1. W3Ru (space group Immm, No. 71): DFT-PBEsol lowest optical phonon at the zone centre (negative if imaginary) 95.61 cm⁻¹
2. ordered Cs0.5Rb0.5NaS (space group P4mm, No. 99): PET-OMAD-S+D3(BJ) (machine-learned potential) lowest optical phonon at the zone centre (negative if imaginary) 63.82 cm⁻¹
3. ordered Cd0.25Hg0.25Zn0.5Se (space group P3m1, No. 156): DFT (r2SCAN) lowest optical phonon at the zone centre (negative if imaginary) 20.54 cm⁻¹, mean lattice thermal conductivity at 300 K 1.744 W/(m K), lattice thermal conductivity across the c axis at 300 K 2.169 W/(m K), mean lattice thermal conductivity at 300 K with a single isotope of each element 1.782 W/(m K)
4. CaGeSeO6 (space group P312, No. 149): hybrid DFT (HSE06) lowest optical phonon at the zone centre (negative if imaginary) 187.8 cm⁻¹